r2SCAN+rVV10 gives CsYIn2Br6 (space group R3, #146) an effective mass of electrons of 1.20 m0.
r2SCAN+U+rVV10 predicts that Li2Mo2O7 (space group C2/c, #15) has a cell volume per atom of 13.4 A^3/atom.
r2SCAN shifted to the HSE06 gap predicts that K3CeAc3O8 (space group R-3m) has a long-wavelength index of refraction of 1.79, an ε_inf of 3.20, a n(589 nm) of 1.82, a double refraction at long wavelengths of 0.115, a 589 nm birefringence of 0.127 and an Abbe number of 35.
DFT-HSE06 gives Si2Se (space group Cmcm, #63) a HSE06 Fermi surface complexity factor for electrons of 4.6, an effective mass m* of electrons along the axis of smallest mass from the HSE06 hybrid functional of 0.14 m0, a HSE06 electron effective mass along the heaviest direction of 46.76 m0, a smallest HSE06 direct gap between the first and second conduction bands near the band edge of 0.67 eV, an assured electron Fermi-surface complexity factor Nv*K* at the HSE06 level of 4.6 and an assured DOS mass md* for electrons from HSE06 of 0.88 m0.
DFT-HSE06 predicts that migration of the Mn interstitial in β-Si3N4 (neutral, unpaired electrons: 3) has a migration barrier height along [0 0 1] of 0.34 eV.
DFT-r2SCAN predicts that TiNiAl6 (space group C2/m) (at 10 GPa) has a longest Ti bond length in the first coordination shell of 2.756 angstrom and a relative volume change of -7.161 %.
DFT-r2SCAN gives BaCaSn (space group Pnma, #62) a calculated density of 4.30 g/cc, an energy relative to competing phases of -58 meV atom⁻¹ and a cohesive energy Ec of 3.29 eV atom⁻¹.
DFT-r2SCAN gives CsCO2N5 (space group C2/c, #15) a hole effective mass along [100] of 38 m0 and an effective mass of holes in the b direction of 49 m0.
rVV10 predicts that C51H33Cl3O4S4 (space group P1, #1) (at 2 gigapascals) has a hole effective mass (harmonic mean over directions) of 3.983 m0.
r2SCAN+rVV10 with HSE06 band edges gives ZrNBr on PtTeS a ΔEc (top layer relative to the bottom layer) of 0.833 eV.
DFT-r2SCAN gives SrMgRhCu (space group R3m) a cell volume per atom of 22.6 A^3/atom.
r2SCAN+rVV10 gives NaLiIn2Te4 (space group I-4, #82) an energy above the convex hull of 25 meV atom⁻¹, a cohesive energy Ec of 2.97 eV atom⁻¹, a calculated density of 4.53 g/cc and an energy of formation including the spin-orbit interaction of -0.709 eV atom⁻¹.
DFT-r2SCAN gives NdAgO2 (space group R-3m, #166) a shear modulus μ of 25 GPa and an elastic modulus (E) of 70 GPa.
DFT-r2SCAN predicts that Nb3N4 (space group C2/m, #12) has a heat of formation of -1.20 eV atom⁻¹.
DFT-r2SCAN gives HfZrAl5Si (space group Pmma, #51) a heat of formation of -0.41 eV atom⁻¹.
DFT-HSE06 predicts that CuFeBr2I2 (space group P1, #1) (biaxial ε∥ = +1%, (010) plane) has a calculated Eg of 2.03 eV.
r2SCAN with HSE06 band edges predicts that H_i in BaPbF6 (space group R-3, #148) (Δμ at the growth limit of lowest defect ΔHf) has an E_f(q = +1, EF = E_VBM) of -2.53 eV, an E_f(q = 0, EF = E_VBM) of 1.91 eV and an E_f(q = -1, EF = E_VBM) of 5.85 eV.
DFT-HSE06 predicts that SrPdAs (space group P6_3/mmc, #194) (in the SrPdP lattice) has a calculated Eg of 0.00 eV.
DFT-r2SCAN gives SrCa3Pt (space group C2) an EFG tensor eigenvalue Vzz for Sr of -4.24 ×10²¹ V/m², a ηQ(Sr) of 0.39, a Sr quadrupolar coupling magnitude of 31.2 MHz and a max. NQR freq. (Sr) of 5.14 MHz.
DFT-PBEsol predicts that NiGa (space group P6/mmm) has a shear modulus μ of 80 GPa and an elastic modulus (E) of 204 GPa.
DFT-r2SCAN gives FeCu4Au5 (space group P4/mmm, #123) a (ρλ)_max (worst transport axis) of 20.8 ×10⁻¹⁶ Ω m².
r2SCAN shifted to the HSE06 gap gives BaLaMgTaO6 (space group F-43m) a direct-transition absorption onset at α = 10 × 10⁴ cm⁻¹ of 5.32 eV, a direct absorption coefficient at 589 nm of 0.00 per μm and a limiting efficiency of a 0.5-micrometre-thick solar cell based on the direct absorption spectrum of 0.0 %.
DFT-r2SCAN gives Sc6PdP2Se3 (space group C2/m, #12) a spectral reflectance R(λ) at 450 nm of 33 %, a spectral reflectance R(λ) at 550 nm of 29 %, a spectral reflectance R(λ) at 633 nm of 27 % and a spectral reflectance R(λ) at 650 nm of 27 %.
r2SCAN+rVV10 predicts that Rb3AgS2 (space group R-3c, #167) has an energy above the convex hull of 0.0 meV atom⁻¹, a cohesive energy Ec of 3.00 eV atom⁻¹ and a calculated density of 3.39 g/cc.
r2SCAN+rVV10 predicts that (C12H14N2)Br2 (space group P-1, #2) has an effective mass of electrons of 3.00 m0.
DFT-r2SCAN gives the (101) facet of Li4Ti11O24 (space group P1, #1) a surface formation energy of 0.63 J/m².
r2SCAN+U+rVV10 predicts that ZnFeI4 (space group I-4, #82) has a hole effective mass mh* in the (001) plane of 2.7 m0 and an effective mass of holes in the c direction of 1.5 m0.
DFT-r2SCAN predicts that Sm2Ta2O7Cl2 (space group C2/m, #12) has a specific heat cv at 298 K of 0.309 J g⁻¹ K⁻¹.
r2SCAN+SOC gives V6FePt (space group Amm2, #38) a μ_orb of Pt (spins ∥ b) of 0.022 μ_B and an orbital moment of Fe for a-axis magnetisation of 0.056 μ_B.
DFT-HSE06 predicts that MgZrF6 (space group P2_1/c, #14) has a calculated Eg of 9.23 eV.
DFT-PBEsol gives Ba2CaS3 (space group Immm, #71) a polycrystalline transverse sound velocity of 2.676 km/s and a Debye temperature derived from elastic moduli of 289.4 K.
DFT-r2SCAN predicts that HfZrRh2Sb2 (space group R3m, #160) (temperature: 300 K) has a phonon thermal conductivity in the a direction inside one 100 nm grain of 8.5 W m-1 K-1, a κL ∥ b (within one 100 nm grain) of 8.5 W m-1 K-1 and a c-axis κph within one 100 nm crystallite of 7.6 W m-1 K-1.